Calculated properties

V6NO in R-3, rhombohedral was studied in BLYP (remark: doubtful: it includes the strain energy of another functional's geometry), where its ΔH_f equals -0.76 eV/atom.